At the r2SCAN level, Ti3Mn2Cu in #123 shows an imaginary part of the interband dielectric function at 0.5 eV of 57, an imaginary part of the interband dielectric function at 0.75 eV of 40, an imaginary part of the interband dielectric function at 1 eV of 26, an imaginary part of the interband dielectric function at 1.25 eV of 22, an imaginary part of the interband dielectric function at 1.5 eV of 18 and an imaginary part of the interband dielectric function at 2 eV of 13. At the r2SCAN + SOC level, RbLiZnTe2 in #119 shows a valence-band spin splitting of 0.00 meV, a valence-band spin-splitting constant of 0.06 eV Å, a SOC-induced conduction-band spin splitting of 0.00 meV and a conduction-band spin-splitting constant α of 0.21 eV Å. According to HSE06, InGa3Al2N6 in C2 has a computed minimum direct band gap of 3.092 eV. According to r2SCAN, Hf2ZnAl3(10-11) in #166 has a non-dissociative CH4 adsorption energy with the r2SCAN functional of -0.31 eV.